Computed values

Formula & Symmetry & Case & Method & HSE06 limited electron DOS mass [m₀] \\
\hline
ZrSe$_{2}$S & #11 & carriers: electrons & derived from a calculation of masses (PBEsol's bands fitted to HSE06's, with spin-orbit coupling) & 0.61 \\